Calculated properties

According to DFT (r2SCAN), K2GeF6 in P-3m1 (at 300 K) has a median phonon mean free path for heat conduction of 4.6 nm, a median group velocity vg of the heat carriers of 2.1 km/s and a median relaxation time τ of the heat carriers of 2.2 ps.
According to hybrid DFT (HSE06), TaMnNiO6 in P4_2nm, tetragonal has a highest Mn on-site moment magnitude within atom-centered spheres of 2.64 Bohr magnetons and a highest Ni on-site moment magnitude within atom-centered spheres of 0.96 Bohr magnetons.
According to DFT (r2SCAN), the (001) facet of RhLaP in I4_1md, tetragonal (top layer a half layer of La, then Rh) has a workfunction of 2.36 eV.
At the the study of adsorption in HSE06+D4 (starting from r²SCAN+rVV10's structures) level, the (100) surface of InPS4 in I-4 shows an adsorption energy E_ads of CO calculated using HSE06 with the D4 dispersion correction of -0.41 eV.
At the DFT (r2SCAN) level, Al3Sc2Ge in R-3m, rhombohedral shows an imaginary part of the dielectric constant due to interband transitions at 0.5 eV of 45, an imaginary part of the dielectric constant due to interband transitions at 0.75 eV of 36, an imaginary part of the dielectric constant due to interband transitions at 1 eV of 36, an imaginary part of the dielectric constant due to interband transitions at 1.25 eV of 35, an imaginary part of the dielectric constant due to interband transitions at 1.5 eV of 38 and an imaginary part of the dielectric constant due to interband transitions at 2 eV of 35.
At the DFT (r2SCAN) level, In5Al2As7 in R3m (on the lattice of In5Al2P7) shows a mean nearest-neighbour (NN) spacing of 2.475 angstrom and an average As-site bond length (4 nearest neighbors) of 2.506 angstrom.
At the DFT (r2SCAN) level, AgCs in Fm-3m, cubic shows an E_f of 0.17 eV/atom.
At the DFT (r2SCAN) level, NiHo2Si in Amm2, orthorhombic shows an E_f of -0.68 eV/atom.
According to hybrid DFT (HSE06), AuIrS2O8 in C2/m, monoclinic has a calculated bandgap energy of 3.22 eV.
At the DFT (r2SCAN) level, InPd6Fe in P4/mmm, tetragonal shows an imaginary part of the dielectric constant due to interband transitions at 3 eV of 11 and an imaginary part of the dielectric constant due to interband transitions at 5 eV of 5.2.
According to DFT (r2SCAN), Pd4MgSc5 in P4/mmm, tetragonal has a G of 35.5 GPa, an elastic modulus of 93.8 GPa, a Poisson ratio of 0.32, a density of 5.88 g/cc, a bulk modulus under hydrostatic loading of 85.9 GPa and a universal anisotropy index A^U of 0.54.
At the DFT (r2SCAN) level, Nb2GdK3O8 in P-3m1, trigonal shows a principal component of the electric field gradient at the gadolinium site of -9.35 ×10²¹ V/m², an EFG asymmetry (Gd) of 0.00, an abs(CQ) for Gd of 287 MHz, a highest Gd NQR frequency of 144 MHz, a principal component of the electric field gradient at the niobium site of -6.15 ×10²¹ V/m² and an EFG asymmetry (Nb) of 0.00.
According to hybrid DFT (HSE06), the neutral Ti vacancy in PdTi4S8 in F-43m, cubic (52-atom cell, from the pure elements) (remark: doubtful: it includes the strain energy of another functional's geometry) has an E_form of 5.89 eV.
According to r²SCAN+rVV10 with HSE06 band edges, C2/c ZnSiO3(100) on P21/m ZrS3(001) has an Ev(film) - Ev(substrate) of -0.24 eV and an Ec(film) - Ec(substrate) of 3.34 eV.
At the r²SCAN with spin–orbit coupling level, mobile holes (h⁺) in t-Te (remark: The undoped crystal's own electrons and holes change the coefficient by 10 μV/K or more up to 10¹⁸ per cm³ at 300 K, up to 10¹⁹ at 600 K and up to 10²⁰ at 900 K, and the second set's often at heavier doping and lower temperature too. Those values hang on the gap, and on giving electrons and holes the same relaxation time. r2SCAN usually makes a gap too narrow. HSE06 gives these bands a gap of 0.37 eV) shows a thermoelectric power (TEP) at room temperature with doping of 1e+18 per cubic centimetre of 288 uV/K, a thermoelectric power (TEP) at room temperature with doping of 1e+19 per cubic centimetre of 168 uV/K, a thermoelectric power (TEP) at room temperature with doping of 1e+20 per cubic centimetre of 108 uV/K and a thermoelectric power (TEP) at room temperature with doping of 1e+21 per cubic centimetre of 49 uV/K.
According to DFT (PBEsol), AlGaZnO4 in Imma, orthorhombic has a static relative permittivity of 10.0.
At the DFT (r2SCAN) level, AlRh6Mg5 in Immm, orthorhombic shows a mean net atomic charge of Mg from Bader analysis of 1.59 e, a mean net atomic charge of Rh from Bader analysis of -1.64 e and a mean net atomic charge of Al from Bader analysis of 1.88 e.
According to LC-ωPBE+SOC, TiHfN2S in I4mm, tetragonal (-1% biaxial strain in the (001) plane) has a calculated lowest direct bandgap of 6.542 eV, an elastic strain energy of 2.797 meV per atom and an avg. in-plane stress (+ = tension) of -2.519 GPa.
At the DFT (r2SCAN) level, In2AlN3 in Cmc21 (at 300 K) shows a third- to second-order force ratio F3/F2 in percent at classical thermal displacements of 15, a four-phonon percentage of the total scattering rate of heat-carrying phonons of 4 and a Wigner coherence term as a percentage of total κL of 0.00.
At the r²SCAN+rVV10 level, Pbca HfO2(010) on I41/a CaZnF4(001) shows a work of separation W_sep of 2.51 J/m^2, a shortest interfacial contact distance of 1.94 angstrom and an interface dipole of 0.0200 eV.
At the DFT (PBEsol) level, Sn substituting for Sb in BaSrSbI in R3m (1 in 7) shows a net spin magnetisation per cell of 1 Bohr magnetons and a max. atomic spin moment ms of 0.167 Bohr magnetons.
At the r²SCAN+D3(BJ)+SOC level, Ta2GaTiC4 in P2/m, monoclinic shows an average volume per atom of 10.7 Å³/atom.
According to r²SCAN+rVV10, Ti13Te24 in P-1 has a distance between the nearest titanium and tellurium atoms of 2.73 angstrom.
At the r²SCAN+rVV10 with HSE06 band edges level, a MoSSe/WTe2 van der Waals heterostructure (remark: this method failed a lab check: barrier for holes) shows an Ev(bottom layer) - Ev(top layer) of 0.852 eV.